At the r2SCAN level, the 99Ru Mössbauer spectrum of Ti2RuGe2 (P4/mbm) shows a Ru isomer shift relative to Ru metal of -0.40 mm/s, a Mössbauer quadrupole coupling of ruthenium of -0.16 mm/s, an electric field gradient (EFG) Vzz at ruthenium nuclei of -2.04 ×10²¹ V/m² and an asymmetry parameter of the electric field gradient at Ru of 0.00.

According to r2SCAN, the 99Ru nuclear gamma resonance (NGR) spectrum of YbRu2Si2 (No. 139) has a Ru isomer shift relative to Ru metal of -0.29 mm/s, a Mössbauer quadrupole coupling of ruthenium of 0.62 mm/s, an electric field gradient (EFG) Vzz at ruthenium nuclei of 8.05 ×10²¹ V/m² and an asymmetry parameter of the electric field gradient at Ru of 0.02.